Calculated properties

B3N2P [Imm2, No. 44] by PET-OMAD-S (machine-learned potential) -> Hill shear modulus 214.0 GPa, aggregate Young's modulus Y (VRH) 505.7 GPa, Poisson's ratio (Hill) 0.182, empirical-model Hv 32.31 GPa, longitudinal wave speed cL in a polycrystal 12.87 km/s, isotropic aggregate VS 8.029 km/s